DFT results

Hf₂SnN₄ (Fd3̄m) by hybrid DFT (HSE06) -> volume of the unit cell (56 atoms) 739.2 Å³, volume per atom 13.20 Å³
CsHgScF₆ (P312) by hybrid DFT (HSE06) -> volume of the unit cell (Z = 1) 192.6 Å³
Tl₂Ga₂Te₃ (R3̄m) by DFT-PBEsol -> volume of the unit cell (hexagonal axes) 669.5 Å³, number of atoms in the cell 21, volume per atom 31.88 Å³
K4Na4SiGe3As8 (C2) by PET-OMAD-S (machine-learned potential) -> volume of the unit cell (40 atoms) 1102 Å³